Simulation summary

- IrSbP [P2_1/c]: DFT-HSE06 calculated minimum direct energy gap 1.49 eV, calculated E_g (with SOC) 1.40 eV, calculated direct gap E_g,dir with spin-orbit coupling included 1.40 eV
- Cs3DyEr2Se6 [C2/m]: DFT-HSE06 (remark: 4f levels left out) calculated minimum direct energy gap 3.06 eV
- PbPr2Ge2S8 [Cc]: DFT-HSE06 (remark: 4f levels left out) calculated minimum direct energy gap 3.07 eV, calculated E_g (with SOC) 2.81 eV
- NaFe3Zr2O9 [P-3c1]: DFT-HSE06 calculated minimum direct energy gap 3.10 eV
- C14H12F2N6O2S [P-1]: DFT-HSE06 calculated minimum direct energy gap 3.81 eV, calculated E_g (with SOC) 3.78 eV
- Ca4SiP4 [P4_2/nmc]: DFT-HSE06 calculated minimum direct energy gap 1.19 eV, calculated E_g (with SOC) 1.17 eV
- Ni2HTeO6 [P1]: DFT-HSE06 calculated minimum direct energy gap 2.14 eV, calculated E_g (with SOC) 2.12 eV
- RbTbSe2 [R-3m]: r2SCAN0 (remark: 4f levels left out) calculated minimum direct energy gap 4.49 eV
- CaVBr4 [C2/m]: DFT-HSE06 calculated minimum direct energy gap 4.15 eV
- In2TeS2 [R3m]: DFT-HSE06 calculated minimum direct energy gap 1.52 eV
- Au2ZrTe3 [C2/m]: DFT-HSE06 calculated minimum direct energy gap 0.73 eV, calculated E_g (with SOC) 0.60 eV, calculated direct gap E_g,dir with spin-orbit coupling included 0.73 eV
- Cs3CeU2Te6 [C2/m]: DFT-HSE06 calculated minimum direct energy gap 1.16 eV